First-principles data

With r²SCAN, we obtain for Fe₄PdPt₃ (C2/m) a unit cell volume (16 atoms) of 221.9 Å³ and a volume per atom of 13.87 Å³.
Calculations on CaPdAu (Imma) with r²SCAN yield a unit cell volume of 238.6 Å³ and a number of formula units Z of 4.
With PET-OMAD-S (machine-learned potential), we obtain for ordered Sc₀.₅In₀.₅N (R3̄m) a unit cell volume (hexagonal axes, 12 atoms) of 142.1 Å³ and a volume per atom of 11.84 Å³.
With r2SCAN+rVV10, we obtain for NiRuSc₂Te₂ (I4̄2d) a unit cell volume of 468.2 Å³, a number of formula units Z of 4 and a volume per atom of 19.51 Å³.
With DFT-LDA, we obtain for AgC₂Rb (P4/mmm) a unit cell volume of 98.22 Å³ and a number of formula units Z of 1.
Calculations on Zr5Al (Cmmm) with r²SCAN yield a unit cell volume (12 atoms) of 262.1 Å³ and a volume per atom of 21.84 Å³.
Calculations on AsHg₄Ra₄ (P3̄m1) with r2SCAN+D4 yield a unit cell volume of 374.6 Å³ and a number of formula units Z of 1.
Calculations on HfO₅W (P1̄) with HSE06+D3 yield a unit cell volume of 166.6 Å³ and a number of atoms in the cell of 14.
With r²SCAN, we obtain for Al₅CuHf (P4/mmm) a unit cell volume of 114.8 Å³, a number of atoms in the cell of 7 and a volume per atom of 16.39 Å³.
With PET-OMat-S (machine-learned potential), we obtain for NaO₄Zn (P2/m) a unit cell volume (Z = 1) of 68.13 Å³.
Calculations on Al₅AuW₂ (P4/mmm) with PET-MAD-S 1.6 (machine-learned potential) yield a unit cell volume of 122.3 Å³ and a number of atoms in the cell of 8.
With r2SCAN+rVV10, we obtain for Bi₂F₈Mg (C2/m) a unit cell volume (Z = 2) of 308.4 Å³.
Calculations on Au₂CuSn (P6̄m2) with rev-vdW-DF2 yield a unit cell volume of 80.00 Å³ and a number of formula units Z of 1.
With r²SCAN, we obtain for SmCu2Si2 (I4/mmm) a unit cell volume of 160.2 Å³ and a number of formula units Z of 2.
Calculations on C15 Co₂Ti (Fd3̄m) with DFT-LDA yield a unit cell volume of 272.8 Å³ and a number of atoms in the cell of 24.
With GGA-PBE, we obtain for OSTi (Pmmn) a unit cell volume (Z = 2) of 106.7 Å³.